MACE-MPA-0 (machine-learned potential) gives rhombohedral Ba2BiTaO6 (space group No. 148) a conventional cell volume (hexagonal axes, 30 atoms) of 489.8 Å³. r²SCAN+rVV10 predicts that InZrTe2 (space group R-3m) has a unit cell volume (hexagonal axes) of 348.2 Å³ and a number of atoms in the cell of 12. r²SCAN+D4 predicts that B2 TlBr has a cell volume (2 atoms) of 63.58 Å³ and a volume per atom of 31.79 Å³. r²SCAN+rVV10 gives antiperovskite Lu3InN a volume of the unit cell (5 atoms) of 99.73 Å³. r2SCAN predicts that Cs2PoSeS (space group C2/m) has a unit cell volume of 742.8 Å³ and a number of formula units Z of 4. r2SCAN gives rhombohedral Hg4Se3S (space group No. 160) a unit-cell volume (hexagonal axes) of 687.6 Å³, a number of formula units Z of 3 and a volume per atom of 28.65 Å³. PET-OMat-S (machine-learned potential) predicts that monoclinic Ni3AgCoCuSn2 (space group No. 6) has a unit cell volume of 112.9 Å³ and a number of atoms in the cell of 8. vdW-DF3-opt1 predicts that hexagonal CaNi3Al2 (space group No. 191) has a cell volume V of 88.29 Å³ and a number of formula units Z of 1. PBEsol gives rhombohedral Nd6IrO12 (space group No. 148) (remark: doubtful) a unit cell volume (hexagonal axes) of 795.4 Å³ and a number of formula units Z of 3. PBEsol predicts that cubic VFeCoAl (space group No. 216) has a cell volume of 181.4 Å³ and a number of atoms in the cell of 16. PBE0 gives monoclinic Ba3Ga3N5 (space group No. 15) a unit cell volume (Z = 8) of 1525 Å³. revTPSS gives monoclinic Ti3O5(OH)2 (space group No. 12) a volume of the unit cell (Z = 4) of 572.6 Å³. r2SCAN gives GePb2Si2C4Sn (space group P1) a cell volume V of 161.9 Å³, a number of formula units Z of 1 and a volume per atom of 16.19 Å³. r2SCAN predicts that orthorhombic Na2PtZrO5 (space group No. 62) has a cell volume V of 509.8 Å³, a number of atoms in the cell of 36 and a volume per atom of 14.16 Å³. MACE-MPA-0 (machine-learned potential) gives monoclinic AgMnBr3 (space group No. 12) a conventional cell volume of 592.5 Å³, a number of atoms in the cell of 20 and a volume per atom of 29.63 Å³. r²SCAN+rVV10 predicts that trigonal HfZrTiTe6 (space group No. 156) has a volume of the unit cell of 265.8 Å³ and a number of formula units Z of 1.